DFT results

VFeCaO5 [Pbam] | DFT (r2SCAN) | unit cell volume (Z = 4): 367.7 Å³
GeF2 [Pnma] | SevenNet-l3i5 (machine-learned potential) | unit cell volume (12 atoms): 192.3 Å³
MnMgS2 [C2/m] | PET-OMat-S (machine-learned potential) | unit cell volume: 142.5 Å³ | number of formula units Z: 2
AgTbTe2 [P-42_1m] | MACE-MPA-0 (machine-learned potential) (remark: not the ground state) | unit cell volume: 240.1 Å³ | number of formula units Z: 2
SrIn2O4 [Pnma] | DFT (PBEsol) | unit cell volume: 369.5 Å³ | number of atoms in the cell: 28 | volume per atom: 13.20 Å³
LiMgAlF6 [R3] | DFT (r2SCAN) | unit cell volume (hexagonal axes): 294.0 Å³ | number of atoms in the cell: 27
WCo [P63/mmc] | DFT (r2SCAN) | unit cell volume (12 atoms): 155.2 Å³
Mn2FeSn3 [Cmmm] | DFT (LDA) | unit cell volume: 204.5 Å³ | number of formula units Z: 2
Pb4Br4I3Cl [Cm] | rVV10 | unit cell volume: 921.8 Å³ | number of atoms in the cell: 24
boron carbide (B13C2) | HISS | unit cell volume (hexagonal axes): 328.2 Å³ | number of atoms in the cell: 45 | volume per atom: 7.293 Å³
Mn4BiLaO12 [P-31m] | r²SCAN+U | unit cell volume: 205.4 Å³ | number of atoms in the cell: 18
SnCu2BaS4 [Ama2] | DFT (r2SCAN) | unit cell volume: 750.7 Å³ | number of formula units Z: 4
Y2Co5As2 [P4/mmm] | DFT (LDA) | unit cell volume (Z = 1): 126.8 Å³
Al2Fe2Ge [I4/mmm] | DFT (r2SCAN) | unit cell volume (10 atoms): 125.3 Å³
Pb2CGe [R3m] | DFT (r2SCAN) | unit cell volume (hexagonal axes): 302.5 Å³ | number of formula units Z: 3 | volume per atom: 25.21 Å³
CoY7I12 [R-3] | r²SCAN+U+rVV10 | unit cell volume (hexagonal axes): 2180 Å³ | number of atoms in the cell: 60
alpha-CsReO4 [I41/amd] | DFT (PBEsol) | unit cell volume: 507.8 Å³ | number of atoms in the cell: 24
CrSBr [Pmmn] | DFT (LDA) | unit cell volume: 125.4 Å³ | number of atoms in the cell: 6 | volume per atom: 20.89 Å³
Be13La [Fm-3c] | DFT (r2SCAN) | unit cell volume: 1129 Å³ | number of formula units Z: 8
ZrTiN2 [R-3m] | PET-OMAD-S (machine-learned potential) | unit cell volume (hexagonal axes): 126.5 Å³ | number of atoms in the cell: 12 | volume per atom: 10.54 Å³
Pt21Rh3Y8 [Fm-3m] | DFT (r2SCAN) | unit cell volume (256 atoms): 4370 Å³
SnTiS3Te [P3m1] | DFT (LDA) | unit cell volume (6 atoms): 127.9 Å³
W2LuCsO8 [P2/c] | DFT (r2SCAN) | unit cell volume: 358.3 Å³ | number of atoms in the cell: 24 | volume per atom: 14.93 Å³
AlInS3 [R3c] | DFT (r2SCAN) | unit cell volume (hexagonal axes, 30 atoms): 584.9 Å³